Task: estimate the r2SCAN+D3 result for amorphous Ge23Sb15Se43.4S18.6 (remark: a learned potential made the glass).
Answer: formation energy per atom -0.216 eV/atom

Task: estimate the r2SCAN+D3 result for amorphous S-As-Sb-Te (16 at.% As, 13 at.% Sb and 11.4 at.% Te, balance S) (remark: a learned potential made the glass; the network and its density may be an artifact of the potential).
Answer: formation energy per atom -0.054 eV/atom